Calculated properties

monoclinic SnGeCl2F2 (P2_1), window: 120 400
functional: r²SCAN+rVV10
frequency of the most intense Raman mode in the 120–400 cm⁻¹ range: 245 cm^-1
differential Raman cross-section per unit volume of the most intense peak between 120 and 400 cm⁻¹: 362.9 10⁻⁹ per cm and steradian
total Raman scattering efficiency in the 120–400 cm⁻¹ range (excluding LO modes): 979.8 10⁻⁹ per cm and steradian
integrated intensity of the strongest Raman peak between 120 and 400 cm⁻¹ relative to the total above 50 cm⁻¹ (LO modes excluded): 24 %
highest zone-centre vibrational wavenumber excluding the longitudinal-optical (LO) shift: 450 cm^-1